Simulation summary

We ran WC on CdBe2HgTe4 [I-4] and found that its unit cell volume is 441.8 Å³ and its number of atoms in the cell is 16.